Compound & Space group & Method & Result \\
\hline
SnVS2 & R-3m & DFT-r2SCAN & average QTAIM charge of Sn 0.47 e; average QTAIM charge of V 1.54 e; average QTAIM charge of S -1.01 e \\
CuHgSI & Pna21 & r²SCAN+rVV10 & average QTAIM charge of Cu 0.48 e; average QTAIM charge of Hg 0.52 e; average QTAIM charge of S -0.57 e; average QTAIM charge of I -0.43 e \\
Y2PdPt3Ge4 & P-4m2 & DFT-r2SCAN & average QTAIM charge of Y 1.82 e; average QTAIM charge of Pd -0.58 e; average QTAIM charge of Pt -1.33 e; average QTAIM charge of Ge 0.24 e \\
PaPdSi & P3m1 & DFT-r2SCAN & average QTAIM charge of Pa 1.73 e; average QTAIM charge of Pd -1.24 e; average QTAIM charge of Si -0.49 e \\
CuNiI4 & C2 & r²SCAN+U+rVV10 & average QTAIM charge of Cu 0.40 e; average QTAIM charge of Ni 0.71 e; average QTAIM charge of I -0.28 e \\
CaTlH & P4/nmm & DFT-r2SCAN & average QTAIM charge of Ca 1.41 e; average QTAIM charge of Tl -0.62 e; average QTAIM charge of H -0.79 e \\
Ag4Zn5Sn & Immm & DFT-r2SCAN & average QTAIM charge of Ag -0.22 e; average QTAIM charge of Zn 0.15 e; average QTAIM charge of Sn 0.13 e \\
LaYAu2 & P4/mmm & DFT-r2SCAN & average QTAIM charge of La 1.44 e; average QTAIM charge of Y 1.75 e; average QTAIM charge of Au -1.60 e \\